* amorphous Si–Mg–O (30.8 at.% Si, 3.8 at.% Mg and 65.4 at.% O): DFT (r2SCAN) (remark: a learned potential made the glass) formation energy -2.893 eV/atom
* amorphous Si–Mg–Y–O (27.7 at.% Si, 5.3 at.% Mg, 2.5 at.% Y and 64.5 at.% O): DFT (r2SCAN) (remark: a learned potential made the glass) formation energy -2.971 eV/atom